Computed values

Mo4InGaC2 (P-6m2); DFT (r2SCAN); interband part of Im ε(ω) at a photon energy of 0.5 eV: 52; interband part of Im ε(ω) at a photon energy of 0.75 eV: 46; interband part of Im ε(ω) at a photon energy of 1 eV: 33; interband part of Im ε(ω) at a photon energy of 1.25 eV: 26; interband part of Im ε(ω) at a photon energy of 1.5 eV: 23; interband part of Im ε(ω) at a photon energy of 2 eV: 13
Ni₂HfSi₂ (I4/mmm), -1.5% uniaxial strain along [100]; DFT (r2SCAN); cell volume per atom: 13 Å³/atom